## V4O5F7 [P1]
r2SCAN+U results
TN: 46 K
mean-field ordering temperature: 191 K
Curie-Weiss temperature θCW: 125 K
bandwidth of spin-wave excitations: 200 meV
maximum magnon velocity: 5.1 km/s
minimum spin-wave velocity: 1.5 km/s

## monoclinic Br5 Na1 Os1 [C2/c]
r2SCAN+rVV10 results
hole mass along an axis tilted 7° from [10−1]: 1.6 m_0
mh* along [101]: 3.5 m_0
hole effective mass along b: 4.7 m_0

## trigonal Ho1 Li3 Sb2 [P-3m1], tin at the antimony position, in the growth limit that most favours this defect
r2SCAN with HSE06 band edges results
remark: further charges may be stable
E_f(q = -1, EF = E_VBM): 0.12 eV

## rhombohedral Ba2 Mg1 Rh1 [R3m]
r2SCAN+rVV10 results
strain ε of the layer when freed from the bulk: 0.4 %
interlayer spacing in the crystal: 8.39 angstrom
minimum interatomic separation between neighbouring layers: 4.84 angstrom